We ran r2SCAN on triclinic Rh₇Ta₄Hf₂Sb₆As (space group No. 1) and found that its unit cell volume is 406.0 Å³ and its number of atoms in the cell is 20.